DFT results

Within GGA-PBEsol, orthorhombic InB4Sb5 (No. 44) is found to have a unit-cell volume (20 atoms) of 405.8 Å³.

monoclinic YNaSn2S4 (No. 10) was studied in HSE06 hybrid DFT, where its volume of the conventional unit cell (Z = 1) equals 188.7 Å³.

Within r2SCAN meta-GGA, PuB12 (Fm-3m) is found to have a cell volume of 418.1 Å³ and a number of formula units Z of 4.

Within r2SCAN meta-GGA, tetragonal Ru2TaSi (No. 139) is found to have a cell volume V of 113.4 Å³, a number of formula units Z of 2 and a volume per atom of 14.18 Å³.

Within r2SCAN meta-GGA, orthorhombic YTi3N5 (No. 52) is found to have a conventional cell volume (36 atoms) of 385.6 Å³ and a volume per atom of 10.71 Å³.

rhombohedral TiV2MoS6 (No. 146) was studied in GGA-PBEsol, where its unit-cell volume (hexagonal axes, 30 atoms) equals 473.3 Å³ and its volume per atom equals 15.78 Å³.

Within SevenNet-0 (machine-learned potential), monoclinic Mg2Co3O8 (No. 12) is found to have a unit cell volume (26 atoms) of 260.6 Å³.

monoclinic Sr2(CN2)Cl2 (No. 12) was studied in r2SCAN meta-GGA, where its cell volume V (Z = 2) equals 296.8 Å³.

Within rigid-ion Morse (force field), Ba3Zr2O7 (I4/mmm) is found to have a unit cell volume (Z = 2) of 386.5 Å³.

Within r2SCAN meta-GGA, cubic K2TiTeO6 (No. 225) is found to have a unit cell volume (Z = 4) of 476.9 Å³.

rock-salt hafnium mononitride was studied in r2SCAN meta-GGA, where its unit cell volume equals 91.80 Å³ and its number of formula units Z equals 4.

Within r2SCAN+rVV10, orthorhombic Au4In3Sn (No. 25) is found to have a unit cell volume (Z = 1) of 166.5 Å³.

Within r2SCAN meta-GGA, triclinic Ba3CaW2O6F8 (No. 1) is found to have a cell volume V of 299.7 Å³ and a number of formula units Z of 1.

trigonal Li2SrSe2 (No. 164) was studied in AM05, where its conventional cell volume (5 atoms) equals 114.5 Å³.

hexagonal LaCuSn (No. 194) was studied in SevenNet-0 (machine-learned potential), where its unit cell volume equals 151.9 Å³ and its number of formula units Z equals 2.

Within r2SCAN+rVV10, Ca3MgSnTe5 (R3m) is found to have a volume of the unit cell (hexagonal axes) of 924.9 Å³, a number of atoms in the cell of 30 and a volume per atom of 30.83 Å³.